Q: What does r2SCAN give for Sn6Ta6Sc in P6/mmm?
A: The unscreened plasma energy of free electrons is 2.42 eV, the lowest plasmon is 17.36 eV, the sunlight absorbed by an opaque piece is 45 %, the daylight through a 10 nm film is 25 %, the width of hyperbolic range is 0.00 eV and the mean interband ε2 from 800 to 2500 nm is 42.

Task: estimate the r2SCAN result for Sn3Au3Sr in Pmmn.
Answer: unscreened plasma energy of free electrons 3.85 eV, least unscreened plasma energy over polarisations 3.39 eV, lowest plasmon 11.98 eV, plasmonic quality −ε1/ε2 at 633 nm 0.35, sunlight absorbed by an opaque piece 33 % and daylight through a 10 nm film 18 %

Task: estimate the r²SCAN+rVV10 result for Sb5Se8 in F-43m.
Answer: unscreened plasma energy of free electrons 1.12 eV, lowest plasmon 15.82 eV, interband onset 0.56 eV, sunlight absorbed by an opaque piece 61 %, daylight through a 10 nm film 36 % and mean interband ε2 from 800 to 2500 nm 6.2

Q: What does r2SCAN give for Co4Fe3Ti in Pmmm?
A: The unscreened plasma energy of free electrons is 4.07 eV, the least unscreened plasma energy over polarisations is 3.49 eV, the lowest plasmon is 15.98 eV, the sunlight absorbed by an opaque piece is 42 %, the daylight through a 10 nm film is 16 % and the width of hyperbolic range is 0.00 eV.